demicheleite-(Cl) (BiSCl) (No. 62), at 300 K by r²SCAN+rVV10 -> κL,a 0.67 W/m-K, κph ∥ b 2.7 W/m-K, c-axis lattice thermal conductivity 0.81 W/m-K
MgInGaS4 (I-4), at 600 K by r²SCAN -> κL,a 3.5 W/m-K, κph ∥ b 3.5 W/m-K, c-axis lattice thermal conductivity 4.1 W/m-K
HfZrO4 (P21), at 600 K by r²SCAN -> κL,a 4.4 W/m-K, κph ∥ b 5.1 W/m-K, c-axis lattice thermal conductivity 4.1 W/m-K
CaY3Mn4O12 (No. 6), at 600 K by r²SCAN+U (remark: metallic, and in good metals electrons carry most of the heat; the lattice part leaves out scattering by electrons, so may be too high) -> κL,a 2.9 W/m-K, κph ∥ b 3.1 W/m-K, c-axis lattice thermal conductivity 2.7 W/m-K